Simulation summary

r²SCAN predicts that orthorhombic MnFe14Si [Cmmm, #65] has a net spin moment of 2.24 μB/atom. r2SCAN+rVV10 predicts that tetragonal La2Yb2Te5 [P-4m2, #115] (remark: the magnetic order is undecided) has a net spin moment of 0.03 μB/atom.